Computed values

TlPb$_3$Br$_7$ [C2/m]; r2SCAN with spin–orbit coupling; electronic band gap at the r2SCAN+SOC level 2.43 eV
ordered Cs$_{0.6}$Rb$_{0.4}$H [C2/m]; r2SCAN with spin–orbit coupling; electronic band gap at the r2SCAN+SOC level 2.69 eV
Cu$_2$ZrTeSe$_2$ [C2/m]; r2SCAN with spin–orbit coupling; electronic band gap at the r2SCAN+SOC level 0.20 eV
AsTeCl [P3m1]; r2SCAN with spin–orbit coupling; electronic band gap at the r2SCAN+SOC level 1.12 eV
CsLaGe$_2$O$_6$ [C2/c]; r2SCAN with spin–orbit coupling; electronic band gap at the r2SCAN+SOC level 4.30 eV
Rb$_2$BaPb$_2$S$_4$ [C2/m]; r2SCAN with spin–orbit coupling; electronic band gap at the r2SCAN+SOC level 1.41 eV
BeP$_2$ [C2/c]; r2SCAN with spin–orbit coupling; electronic band gap at the r2SCAN+SOC level 1.04 eV
Cs$_2$H$_2$Cl$_3$F [Fmm2]; r2SCAN with spin–orbit coupling; electronic band gap at the r2SCAN+SOC level 5.55 eV